DFT results

Compound; Space group; Case; Theory; Remark; E_form [eV]
Au₅SiSb; P4/mmm, no. 123; neutral native antimony interstitial, 28-atom cell, from the pure elements; r²SCAN-L; doubtful: it includes the strain energy of another functional's geometry; 2.85
ZrAuGa; P6₃/mmc, no. 194; neutral gold monovacancy, Au-rich; DFT (r2SCAN); -; 1.83
Hf₄ZrS₉Te; P3m1, no. 156; neutral hafnium monovacancy (site 1 of 4), 45-atom cell, from the pure elements; r²SCAN+D3(BJ); doubtful; 4.81
H₃OBr; -; neutral bromine monovacancy in a sheet, 35-atom cell, from the pure elements; DFT-PBEsol; -; 3.97
Y8GeP3Te4; R-3m; neutral Y vacancy (next to 1 Ge, 2 P and 3 Te), 32-atom cell, from the pure elements; hybrid DFT (HSE06); doubtful: it includes the strain energy of another functional's geometry; 3.44
α-sodium monouranate; -; neutral uranium monovacancy, U-rich; DFT (r2SCAN); -; 17.30
Cd₃Hg₂Te₅; Cm, no. 8; neutral cadmium monovacancy (site 2 of 3), 30-atom cell, from the pure elements; hybrid DFT (HSE06); doubtful: it includes the strain energy of another functional's geometry; 3.24
Y₃Ni₆Al₂; Im3̄m, no. 229; neutral aluminum monovacancy, Al-rich; DFT (r2SCAN); -; 2.72
LuHCl; -; neutral hydrogen monovacancy in a sheet, 24-atom cell, from the pure elements; DFT (r2SCAN); -; 0.82
Cd₆SSe₂Te₃; Pmm2, no. 25; neutral native tellurium interstitial, 24-atom cell, from the pure elements; r²SCAN+SOC; doubtful: it includes the strain energy of another functional's geometry; 1.60
HfTaSSe₃; P3m1, no. 156; neutral native tantalum interstitial, 24-atom cell, from the pure elements; SevenNet-0 (machine-learned potential); doubtful: it includes the strain energy of another functional's geometry; -0.08
In4Al3As4Sb3; Cm; neutral In vacancy (next to 3 As and 1 Sb), 42-atom cell, from the pure elements; rMS-RPBEl; doubtful: it includes the strain energy of another functional's geometry; 1.34